r²SCAN run on AuAlSi2 (R-3m, #166) finished: cell volume (hexagonal axes, 24 atoms) = 461.0 Å³
PET-OMat-S (machine-learned potential) run on Y4Sc2InGaN8 (Pm, #6) finished: unit-cell volume = 209.4 Å³, number of atoms in the cell = 16
r²SCAN run on TaAs (Fm-3m, #225) finished: cell volume (8 atoms) = 144.3 Å³
Hartree-Fock run on AgHF2 (P6_3/mmc, #194) finished: conventional cell volume (8 atoms) = 126.8 Å³
HSE06+D3 run on SnSe2 (I-42d, #122) finished: unit cell volume (12 atoms) = 346.0 Å³
PBEsol run on Sr2Au2AsSb (P-6m2, #187) finished: unit cell volume = 154.2 Å³, number of formula units Z = 1
HSE06 run on Hf2ZrGeO8 (I-4, #82) finished: unit cell volume (Z = 2) = 259.8 Å³
r2SCAN+U run on La2MnRhO6 (C2/m, #12) finished: unit cell volume = 246.6 Å³, number of atoms in the cell = 20
PBEsol run on zircon-type LuPO4 (I41/amd) finished: volume of the unit cell = 274.1 Å³, number of atoms in the cell = 24
r²SCAN run on MgRh2O6 (P-31m, #162) finished: cell volume = 95.36 Å³, number of atoms in the cell = 9
r²SCAN run on Ca2MnNi3 (R-3m, #166) finished: cell volume V (hexagonal axes) = 293.0 Å³, number of formula units Z = 3, volume per atom = 16.28 Å³
PBEsol run on CdGeBi2 (P-4m2, #115) finished: conventional cell volume = 108.9 Å³, number of atoms in the cell = 4
EAM (force field) run on NiPtAu2Ag4 (Pm) finished: cell volume V (Z = 1) = 127.3 Å³
PET-OMAD-S (machine-learned potential) run on TiO2 (Fd-3m, #227) finished: cell volume = 578.1 Å³, number of formula units Z = 8
HSE06 run on Fr3HBrF (C2/m) finished: volume of the conventional unit cell = 966.4 Å³, number of formula units Z = 4
PET-OMat-S (machine-learned potential) run on GaAlAsP (Cm, #8) finished: cell volume = 532.8 Å³, number of formula units Z = 6, volume per atom = 22.20 Å³